Calculated properties

With a learned potential, harmonic, at constant volume, without any electrons' part, on a structure that the potential relaxed and DFT didn't, we obtain for Ca2HgZnS4 in I-42m a lattice specific heat Cv at 298 K (harmonic phonons, ML potential) of 183.2 J/(mol K).

Calculations on NiIn2O5 in C2/m with PET-MAD, harmonic, at constant volume, on a structure that the potential relaxed and DFT didn't yield a lattice specific heat Cv at 298 K (harmonic phonons, ML potential) of 148.8 J/(mol K).

With a learned potential, harmonic, at constant volume, without any electrons' part, on a structure that the potential relaxed and DFT didn't, we obtain for Mg2Ga2Te5 in P-3m1 a lattice specific heat Cv at 298 K (harmonic phonons, ML potential) of 215.1 J/(mol K).

Calculations on SrMg4O5 in Pmmn with PET-MAD, harmonic, at constant volume, on a structure that the potential relaxed and DFT didn't yield a lattice specific heat Cv at 298 K (harmonic phonons, ML potential) of 193 J/(mol K).

With a learned potential, harmonic, at constant volume, without any electrons' part, on a structure that the potential relaxed and DFT didn't, we obtain for Sr6Mg2Cd12SnAs14 in P-3 (element: Sn) a lattice specific heat Cv at 298 K (harmonic phonons, ML potential) of 840 J/(mol K).

With PET-MAD, harmonic, at constant volume, on a structure that the potential relaxed and DFT didn't, we obtain for SnTeO4 in C2 a lattice specific heat Cv at 298 K (harmonic phonons, ML potential) of 115.2 J/(mol K).

With PET-MAD, harmonic, at constant volume, on a structure that the potential relaxed and DFT didn't, we obtain for ZnAl2SiO6 in Cmce a lattice specific heat Cv at 298 K (harmonic phonons, ML potential) of 164 J/(mol K).

With a learned potential, harmonic, at constant volume, without any electrons' part, on a structure that the potential relaxed and DFT didn't, we obtain for NbNOF6 in P-1 a lattice specific heat Cv at 298 K (harmonic phonons, ML potential) of 180.9 J/(mol K).